First-principles data

According to DFT-LDA, tetragonal KAg2AsO4 (space group I-42m) has a cell volume V of 228.8 Å³ and a number of atoms in the cell of 16. According to GGA-PBEsol, tetragonal CsRbSn2Cl6 (space group P4/mmm) has a unit cell volume of 332.2 Å³ and a number of formula units Z of 1. According to GGA-PBEsol, rhombohedral AgAl4Si (space group R-3m) has a cell volume (hexagonal axes, 18 atoms) of 325.8 Å³. According to PET-OMat-S (machine-learned potential), cubic perovskite LaMnO3 has a unit cell volume (Z = 1) of 61.18 Å³. At the GGA-PBEsol level, AgNiSn2 (space group P-3m1) shows a volume of the conventional unit cell of 78.19 Å³ and a number of formula units Z of 1. According to r²SCAN, Ti2Zn3Si (space group P2/m) has a volume of the conventional unit cell (Z = 2) of 180.1 Å³ and a volume per atom of 15.01 Å³. At the MS2 level, TiAg2 (space group P6/mmm) shows a volume of the conventional unit cell (3 atoms) of 49.91 Å³. According to GAM, CuSnBi (space group F-43m) has a cell volume V of 315.4 Å³, a number of atoms in the cell of 12 and a volume per atom of 26.29 Å³. According to optPBE-vdW, orthorhombic IrB2 (space group Pmmn) has a unit cell volume of 58.68 Å³, a number of formula units Z of 2 and a volume per atom of 9.780 Å³. According to r²SCAN, monoclinic Ba7PbSi4O16 (space group Pm) has a cell volume V (28 atoms) of 441.8 Å³. At the rev-vdW-DF2 level, tetragonal LiBiOI2 (space group P4/nmm) shows a unit cell volume (Z = 2) of 254.8 Å³. At the GGA-PBEsol level, hexagonal MnCo3 (space group P-6m2) (remark: doubtful) shows a volume of the conventional unit cell (4 atoms) of 40.47 Å³. According to BEEF-vdW, monoclinic NaSbS2 (space group C2/c) has a unit cell volume of 402.7 Å³ and a number of formula units Z of 4. At the optPBE-vdW level, PdSe2 (space group P63/mmc) shows a conventional cell volume (Z = 2) of 131.3 Å³. At the r²SCAN level, zinc-blende ZnTe shows a unit cell volume of 226.0 Å³ and a number of formula units Z of 4. According to GGA-PBEsol, orthorhombic AlSbO4 (space group Cmmm) has a unit cell volume (12 atoms) of 123.5 Å³.